Calculated properties

According to DFT (r2SCAN), Ag8 F28 Ga4 Mg3 Pt1 in P1 has a volumetric mass density of 5.57 g cm⁻³, an energy above the convex hull of competing phases of 42 meV per atom and an atomisation energy per atom of 3.93 eV atom⁻¹.

At the DFT (r2SCAN) level, Mg1 Ni2 Rh3 Y3 in I4mm shows a volumetric mass density of 7.32 g cm⁻³, an energy above the convex hull of competing phases of 185 meV per atom, an atomisation energy per atom of 4.89 eV atom⁻¹ and a D(EF) of 0.54 per eV per atom.

According to DFT (r2SCAN), Al8 Ba4 O15 in P6₃22 has a volumetric mass density of 4.07 g cm⁻³, an energy above the convex hull of competing phases of 26 meV per atom and an atomisation energy per atom of 6.16 eV atom⁻¹.

According to DFT (PBEsol), LiZr2Nb2Ge2O in P4/nmm has a volumetric mass density of 6.70 g cm⁻³, an energy above the convex hull of competing phases of 105 meV per atom and a D(EF) of 0.43 per eV per atom.

According to DFT (r2SCAN), Ge1 O16 Pb7 in Immm has a volumetric mass density of 9.15 g cm⁻³, an energy above the convex hull of competing phases of 41 meV per atom, an atomisation energy per atom of 3.91 eV atom⁻¹ and a D(EF) of 0.04 per eV per atom.

According to DFT (r2SCAN), Au1 Hf7 O16 in P1 has a volumetric mass density of 10.45 g cm⁻³ and an atomisation energy per atom of 7.09 eV atom⁻¹.

At the DFT (r2SCAN) level, C6 Ge5 V10 in P-6m2 shows a volumetric mass density of 6.48 g cm⁻³, an energy above the convex hull of competing phases of 38 meV per atom, an atomisation energy per atom of 5.80 eV atom⁻¹ and a D(EF) of 0.65 per eV per atom.

According to DFT-LDA, Hf2 O1 Zr1 in Cc has a volumetric mass density of 11.67 g cm⁻³, an energy above the convex hull of competing phases of 4 meV per atom and a D(EF) of 0.33 per eV per atom.

At the DFT (PBEsol) level, Sr2FeMoS6 in Fm-3m shows a volumetric mass density of 4.270 g cm⁻³, a mean nearest-neighbour distance of 2.503 Å, a lattice parameter a of 9.314 Å and a mean distance d_avg of the 2 nearest atoms from the S site of 2.328 Å.

At the r2SCAN+rVV10 level, Au1 Bi2 Cs1 K4 in P6₃/mmc shows a volumetric mass density of 4.48 g cm⁻³.

At the r2SCAN+rVV10 level, Ti₀.₃₈Si₀.₃₄Ge₀.₂₈O₂ glass (remark: a learned potential made the glass) shows a gravimetric density of 3.162 g cm⁻³, a tensile modulus of 63.403 GPa, a mean cation coordination number of 4.328, an average distance between bonded atoms of 1.748 Å and a formation energy of -2.712 eV atom⁻¹.

According to r2SCAN+U, Au2 Cr1 O6 Pt1 in P2/m has a volumetric mass density of 10.17 g cm⁻³, an energy above the convex hull of competing phases of 33 meV per atom and a D(EF) of 0.27 per eV per atom.

According to DFT (r2SCAN), Ni8 U1 in I4/mmm has a volumetric mass density of 11.21 g cm⁻³, an energy above the convex hull of competing phases of 54 meV per atom, an atomisation energy per atom of 4.83 eV atom⁻¹ and a D(EF) of 0.59 per eV per atom.

According to r2SCAN+rVV10, Ge₀.₀₅As₀.₂₇Se₀.₆₈ glass (remark: a learned potential made the glass) has a gravimetric density of 4.314 g cm⁻³, a tensile modulus of 14.073 GPa, a ⟨CN⟩ of 2.373, an average distance between bonded atoms of 2.408 Å and a formation energy of -0.042 eV atom⁻¹.

According to DFT (PBEsol), Rh36IrSn23 in R3 has a volumetric mass density of 10.49 g cm⁻³, an energy above the convex hull of competing phases of 150 meV per atom and a D(EF) of 0.51 per eV per atom.

At the DFT (r2SCAN) level, Heusler Pd2MnAl in Fm-3m shows a volumetric mass density of 8.41 g cm⁻³, an energy above the convex hull of competing phases of 17 meV per atom, an atomisation energy per atom of 4.47 eV atom⁻¹ and a D(EF) of 0.41 per eV per atom.

According to DFT (r2SCAN), LaAlO3 in I4/mcm has a volumetric mass density of 6.52 g cm⁻³, an energy above the convex hull of competing phases of -69 meV per atom and an atomisation energy per atom of 6.83 eV atom⁻¹. Experimentally, LaAlO3 (perovskite, R-3c) has a density of 6.532 g/cm³ (from unit-cell volume).

According to DFT (r2SCAN), Co3Ru4Al in Im-3m has a volumetric mass density of 9.72 g cm⁻³, an energy above the convex hull of competing phases of 171 meV per atom, an atomisation energy per atom of 5.38 eV atom⁻¹ and a D(EF) of 0.97 per eV per atom.

According to r2SCAN+rVV10, Hg1 Te1 Tl2 in P4/mmm has a volumetric mass density of 10.15 g cm⁻³, an atomisation energy per atom of 2.18 eV atom⁻¹ and a D(EF) of 0.215 per eV per atom.

According to r2SCAN+rVV10, Al1 O6 Sb1 Sr2 in I4/m has a volumetric mass density of 5.99 g cm⁻³, an energy above the convex hull of competing phases of -53 meV per atom and an atomisation energy per atom of 5.62 eV atom⁻¹.

At the r2SCAN+rVV10 level, Hf3 Lu4 O12 in P-1 shows a volumetric mass density of 10.03 g cm⁻³, an energy above the convex hull of competing phases of -14 meV per atom and an atomisation energy per atom of 7.73 eV atom⁻¹.

At the r2SCAN+D3(BJ) level, C₃H₃FN₂O₃ in P2₁/m shows a volumetric mass density of 1.764 g cm⁻³, a mean nearest-neighbour distance of 1.226 Å, a lattice parameter a of 6.412 Å, a b-axis length of 5.967 Å, a lattice constant c of 6.653 Å and a β angle of the conventional unit cell of 97.45 °.

According to DFT (r2SCAN), C4 In1 Sb1 Ta4 Zr2 in P3m1 has a volumetric mass density of 10.88 g cm⁻³, an atomisation energy per atom of 7.21 eV atom⁻¹ and a D(EF) of 0.26 per eV per atom.

According to DFT (r2SCAN), pyrochlore yttrium ruthenate has a volumetric mass density of 6.25 g cm⁻³, an energy above the convex hull of competing phases of -19 meV per atom and an atomisation energy per atom of 6.16 eV atom⁻¹.

According to hybrid DFT (HSE06), O6 Pb1 Sn1 Sr2 in Cm has a volumetric mass density of 6.369 g cm⁻³, a mean nearest-neighbour distance of 2.133 Å, a lattice parameter a of 11.89 Å, a b-axis length of 3.917 Å, a lattice constant c of 6.713 Å and a β angle of the conventional unit cell of 95.09 °.

At the r2SCAN+rVV10 level, O5 Sn3 in P2₁/c shows a volumetric mass density of 6.57 g cm⁻³, an energy above the convex hull of competing phases of 10 meV per atom and an atomisation energy per atom of 4.90 eV atom⁻¹.

According to DFT (r2SCAN), O6 Ru2 Si1 in Pnma has a volumetric mass density of 5.57 g cm⁻³, an energy above the convex hull of competing phases of 150 meV per atom and an atomisation energy per atom of 5.46 eV atom⁻¹.

According to r2SCAN+rVV10, lead diselenide in P-3m1 has a volumetric mass density of 7.79 g cm⁻³, an energy above the convex hull of competing phases of 282 meV per atom, an atomisation energy per atom of 3.00 eV atom⁻¹ and a D(EF) of 0.60 per eV per atom.

According to DFT (r2SCAN), Au7 Ba12 Sr1 in R-3 has a volumetric mass density of 5.43 g cm⁻³, an energy above the convex hull of competing phases of 15 meV per atom, an atomisation energy per atom of 3.08 eV atom⁻¹ and a D(EF) of 0.75 per eV per atom.

At the r2SCAN+rVV10 level, amorphous Y47Zr27La19Si7 oxynitride with 23% N (remark: a learned potential made the glass) shows a gravimetric density of 5.317 g cm⁻³, a tensile modulus of 106.375 GPa, a mean cation coordination number of 5.938, an average distance between bonded atoms of 2.270 Å and a formation energy of -3.195 eV atom⁻¹.

According to r2SCAN+rVV10, Ge4 Mg1 Te2 in R-3m has a volumetric mass density of 5.17 g cm⁻³, an energy above the convex hull of competing phases of 71 meV per atom, an atomisation energy per atom of 3.54 eV atom⁻¹ and a D(EF) of 0.08 per eV per atom.

At the DFT (r2SCAN) level, double perovskite Cs2NaScBr6 in Fm-3m shows a volumetric mass density of 3.947 g cm⁻³, a mean nearest-neighbour distance of 2.931 Å, a lattice parameter a of 11.10 Å and a mean distance d_avg of the 6 nearest atoms from the Sc site of 2.650 Å. In the lab, it shows a = 11.07 Å (elpasolite (cubic K2NaAlF6 type), powder X-ray diffraction).